Simulation summary

## B2NP (P3m1), +0.8% uniaxial strain along [1-100]
PBEsol on HSE06 bands + SOC results
remark: doubtful
spherically averaged electron mobility μn (300 K): 435.7 cm² V⁻¹ s⁻¹
μn (∥ stress, 300 K): 316.6 cm² V⁻¹ s⁻¹
average μe perpendicular to the stress direction at T = 300 K: 495.3 cm² V⁻¹ s⁻¹
hole mobility at 300 K averaged over x, y and z: 531.6 cm² V⁻¹ s⁻¹
hole mobility parallel to the applied stress at 300 K: 406.1 cm² V⁻¹ s⁻¹
mean transverse hole mobility μh (⊥ loading axis, T = 300 K): 594.4 cm² V⁻¹ s⁻¹

## ZnCdS2 (P-4m2), +2.4% biaxial strain in the (001) plane
PBEsol on HSE06 bands + SOC results
remark: doubtful
spherically averaged electron mobility μn (300 K): 393.7 cm² V⁻¹ s⁻¹
300 K electron mobility averaged within the strain plane: 399.4 cm² V⁻¹ s⁻¹
mobility of electrons along the normal to the strained plane at T = 300 K: 382.2 cm² V⁻¹ s⁻¹
hole mobility at 300 K averaged over x, y and z: 26.88 cm² V⁻¹ s⁻¹
average μh in the strain plane at 300 K: 27.01 cm² V⁻¹ s⁻¹
300 K hole mobility in the direction normal to the strained plane: 26.64 cm² V⁻¹ s⁻¹